AgMnInTe3 (space group Cm) by HSE06 hybrid DFT → computed band gap 1.4 eV
ZnTiB2O6 (space group P21/c), H interstitial, at the allowed chemical potentials that minimize its formation energy by r2SCAN with HSE06 band edges (remark: further charges may be stable) → formation energy with Fermi level at valence band top (charge +1) -2.19 eV, formation energy with Fermi level at valence band top (charge 0) 1.07 eV, formation energy with Fermi level at valence band top (charge -1) 5.62 eV
LiTa3O8 (space group C2/c), N on O's site, site 8f at 0.12 0.2 0.6 by r2SCAN with HSE06 band edges → emission width at 300 K (electron capture at charge 0) 0.72 eV
Cr3V33B16As6 (space group I4) by r2SCAN meta-GGA → volume 11 Å³ per atom